Computed values

At the vdW-DF-cx level, Hf5ZrN6 (P2/m) shows a unit-cell volume of 139.3 Å³, a number of formula units Z of 1 and a volume per atom of 11.61 Å³. At the PET-OMat-S (machine-learned potential) level, CdHg4S5 (I-4m2) shows a unit-cell volume (20 atoms) of 536.1 Å³. According to r2SCAN+rVV10, KH2PO4 (I4cm) has a unit-cell volume (Z = 4) of 400.6 Å³. According to r2SCAN+rVV10, hR3-CaSi2 has a unit-cell volume (hexagonal axes, 9 atoms) of 199.8 Å³ and a volume per atom of 22.20 Å³.